Calculations on Au2RuO6 [P-1] with r2SCAN+U yield a cell volume per atom of 16.3 Å3/atom. With DFT-PBEsol, we obtain for the RbCaBrI2 (010) surface [P21/m] (d_slab = 4.6 Å) a computed E_gap of 3.85 eV. Calculations on CsZnAlAs2 [Cmme] with r2SCAN+rVV10 yield an elastic stiffness C44 of 15.9 GPa, an elastic stiffness C55 of 9.3 GPa and an elastic stiffness C66 of 14.2 GPa. With r2SCAN+rVV10, we obtain for C12H16N2 [P21/c] an electron effective mass for density of states calculations of 12 m₀, a 300 K effective density of conduction-band states NC of 1.1e+21 cm⁻³, an energy separation between the two lowest conduction bands of 0.00 eV, a hole effective mass mp* of 3.5 m₀, an effective hole mass for density of states calculations of 4.5 m₀ and a hole effective density of states (Nv) at room temperature of 2.4e+20 cm⁻³. With DFT-r2SCAN, we obtain for Cu2SO4 [C2/c] (300 K) a phonon thermal conductivity (κph) of 1.2 W/mK, a phonon thermal conductivity κph in grains of size 100 nm of 1.1 W/mK and a constant-volume volumetric heat capacity ρc_v of 2.25 MJ/(m³ K). With DFT-HSE06, we obtain for the Zn2InPN4 (010) surface [Pmn21] (Zn2N2-terminated, with N beneath, from the bulk band edges) a surface ionization potential of 5.99 eV. Calculations on the point defect Al_Zn in SrZn2Sb2 [P-3m1] (in the growth regime where the defect forms most readily) with r2SCAN+rVV10 with HSE06 band edges yield an energy of formation for net charge +1 with the electron chemical potential at the VBM of 0.17 eV and an energy of formation for net charge 0 with the electron chemical potential at the VBM of 0.54 eV. Calculations on Sn2Si3Ge3 [Pm] with GFN1-xTB (tight binding) yield a softest optical mode frequency at q = 0 (negative if unstable) of 32.81 cm-1. Calculations on ZrO2 [Pca21] with DFT-r2SCAN yield a 1D u_rms(Zr) at 0 K of 0.032 angstrom and a 1D u_rms(O) at 0 K of 0.053 angstrom. With r2SCAN+U, we obtain for GeVO(PO4) [P-1] an E_above_hull of 45 meV atom⁻¹ and a volumetric mass density of 3.90 g cm⁻³. Calculations on the P4/nmm WO3(001)/Pm-3m LaAlO3(100) interface with r2SCAN+rVV10 yield an ideal work of separation (W_sep) of 1.38 J/m², a smallest cross-interface atomic separation of 1.83 angstrom and an interface dipole of 1.75 eV. With DFT-HSE06, we obtain for Mg30FeAlO32 [P4/mmm] a highest Fe on-site moment magnitude within atom-centered spheres of 2.68 Bohr magnetons. Calculations on the Be_i–B_Ga center in wurtzite GaN with DFT-HSE06 yield a metastable transition level ε(2+/1+) measured from the VBM of 3.12 eV, a metastable transition level ε(2+/1+) measured down from the CBM of 0.07 eV, a metastable transition level ε(1+/0) measured from the VBM of 2.63 eV and a metastable transition level ε(1+/0) measured down from the CBM of 0.57 eV. With DFT-r2SCAN, we obtain for Zr4AsN2S [P-6m2] a zirconium 4d occupation number per atom of 2.8, a centre of gravity of the occupied Zr 4d states with respect to the Fermi energy of -3.49 eV, an arsenic 4s occupation number per atom of 1.5, a centre of gravity of the occupied As 4s states with respect to the Fermi energy of -11.54 eV, an arsenic 4p occupation number per atom of 3.7 and a centre of gravity of the occupied As 4p states with respect to the Fermi energy of -3.42 eV. Calculations on MnPO3F·2H2O [P-1] with r2SCAN+U+rVV10 yield an electric field gradient Vzz at Mn of 1.46 ×10²¹ V/m², a Mn quadrupolar asymmetry parameter ηQ of 0.57, a Mn quadrupolar coupling magnitude of 11.7 MHz, a highest pure quadrupole resonance frequency of manganese of 3.31 MHz, an electric field gradient Vzz at P of 7.52 ×10²¹ V/m² and a P quadrupolar asymmetry parameter ηQ of 0.07. Calculations on melt-quenched amorphous (Ga2O3)0.653(GeO2)0.347 with r2SCAN+rVV10 (remark: a learned potential made the glass; this method failed its lab check; its conductivities tend to be low) yield a kAF (T = 600 K) of 0.957 W/mK. With DFT-HSE06, we obtain for NiB4 [R-3m] (-1% (0001) biaxial strain) a computed E_gap of 0.00 eV. Calculations on HgP2 [Pna21] with r2SCAN shifted to the HSE06 gap yield a RI at 589 nm (along a) of 4.26, a refractive index along the b axis at 589 nm of 4.15 and a refractive index for 589 nm light polarised parallel to the c-axis of 4.04. With DFT-r2SCAN, we obtain for Ti9In2Ga [P4/mmm] a plasma frequency of 2.86 eV, an rms electron group velocity at EF of 3.02 ×10⁵ m/s, a ρ·λ of 19.5 ×10⁻¹⁶ Ω m², a minimum plasma frequency of 2.61 eV, a maximum Drude plasma frequency of 2.98 eV and a resistivity–mean free path product along the best axis of 17.8 ×10⁻¹⁶ Ω m². With DFT-r2SCAN, we obtain for Ba3Ga3Ge2 [Cmcm] an ε2 at 0.5 eV excluding the intraband (Drude) term of 16, an ε2 at 0.75 eV excluding the intraband (Drude) term of 20, an ε2 at 1 eV excluding the intraband (Drude) term of 23, an ε2 at 1.25 eV excluding the intraband (Drude) term of 17, an ε2 at 1.5 eV excluding the intraband (Drude) term of 17 and an ε2 at 2 eV excluding the intraband (Drude) term of 15. Calculations on Cu3Ta14S24 [P1] with DFT-r2SCAN yield a Cu 3d projected DOS at the Fermi level (states/eV per Cu atom) of 0.12, a Ta 5d projected DOS at the Fermi level (states/eV per Ta atom) of 0.49 and a S 3p projected DOS at the Fermi level (states/eV per S atom) of 0.078. With r2SCAN+rVV10 with HSE06 band edges, we obtain for Fm-3m PbS(100) on Cmcm YBO3(100) a barrier height for holes going from PbS to YBO3 of 2.98 eV and a barrier height for electrons going from YBO3 to PbS of -3.69 eV. Calculations on the amorphous Si0.7Al0.3O1.85/GaAs interface with r2SCAN with hybrid band edges (remark: a learned potential made the glass; this method failed its lab check) yield a conduction band discontinuity (barrier for electrons) of 3.763 eV and a valence band discontinuity (barrier for holes) of 3.944 eV. With r2SCAN+rVV10, we obtain for RaSn2O2(OH)2 [P21/m] a hole effective mass along the b axis of 1.4 m₀, a hole effective mass at 3 degrees from the direction perpendicular to the bc plane of 1.6 m₀ and a mh* (3° from c) of 5.9 m₀.